crystal; symmetry; case; theory; result
YRh3B2; P6/mmm; -; r2SCAN; "EFG Vzz (Y) 9.67 ×10²¹ V/m²; EFG asymmetry parameter η at the Y site 0.00; EFG Vzz (Rh) 6.50 ×10²¹ V/m²; EFG asymmetry parameter η at the Rh site 0.72; EFG Vzz (B) -0.41 ×10²¹ V/m²; EFG asymmetry parameter η at the B site 0.00"
Cd2SnGeP4; I-4; V on Sn's site, in the growth that favours it most; r²SCAN with HSE06 band edges; defect formation energy at mid-gap 1.39 eV
CoPt₉Ga₂; P4/mmm; -; r²SCAN + SOC; μ₀M_spin 0.24 T
TlNBr; P2₁/c; -; r²SCAN+rVV10; "Tl 6s electron count per atom (filled states) 1.9; mean energy of the filled thallium 6s states measured from the valence band edge -3.54 eV; Tl 6p electron count per atom (filled states) 0.7; mean energy of the filled thallium 6p states measured from the valence band edge -1.89 eV; N 2p electron count per atom (filled states) 3.0; mean energy of the filled nitrogen 2p states measured from the valence band edge -6.47 eV"
Sc3Rh2; P-3m1; -; PBEsol; atomic volume 19 Å³/atom
Mo₂O₅ (molybdenum(V) oxide); C2/c; -; r²SCAN+U; atomic volume 15 Å³/atom
RbCoFeCl₆; C2; -; HSE06; theoretical bandgap 2.8 eV
Cs₃Sc₃TiS₈; R3̄m; -; r²SCAN+rVV10; "E_hull 47 meV atom⁻¹; cohesive energy of the solid 4.89 eV atom⁻¹; D_calc 3.56 g/cc"
Ti₄AlSiC₂; P6̄m2; -; PET-OMat-S (machine-learned potential); formation energy per atom -0.8 eV atom⁻¹
Cs₂LiMn(CN)₆; Fm3̄m; -; r2SCAN; "E_hull 164 meV atom⁻¹; cohesive energy of the solid 5.25 eV atom⁻¹; D_calc 2.68 g/cc"
Ca2Co3Cd; R-3m; spins up-up-down; HSE06; "electronic DOS in a window of about ±0.2 eV centered on the Fermi energy 0.443 states/eV per atom; spin polarization near EF -19.91 %; maximum local spin moment 1.974 μ_B"
Ca₂PdPt₂; Immm; -; PBEsol + SOC; "Drude plasma frequency in the a direction 3.7 eV; ωp (E ∥ b) 3.5 eV; Drude plasma energy ħω_p in the c direction 2.6 eV"
Hf₃TiS₈; -; nanosheet; HSE06; theoretical minimum vertical band gap 1.579 eV
SrVGe₃; P6₃/mmc; -; r2SCAN; "mean net atomic charge of Sr from Bader analysis 1.34 e; mean net atomic charge of V from Bader analysis 0.89 e; mean net atomic charge of Ge from Bader analysis -0.74 e"
CuGaS₀.₂₀₈Te₁.₇₉₂; I4̄2d; randomly mixed alloy; HSE06; "theoretical band-gap energy (incl. SOC) 1.16 eV; theoretical bandgap bowing coefficient b 1.94 eV; bowing parameter with spin-orbit coupling 1.73 eV"
Ca2Ga2O5; Ima2; holes; r²SCAN + SOC; "Seebeck coefficient at 300 K and a carrier concentration of 1e+18 cm⁻³ 607 uV/K; Seebeck coefficient at 300 K and a carrier concentration of 1e+19 cm⁻³ 409 uV/K; Seebeck coefficient at 300 K and a carrier concentration of 1e+20 cm⁻³ 211 uV/K; Seebeck coefficient at 300 K and a carrier concentration of 1e+21 cm⁻³ 45 uV/K"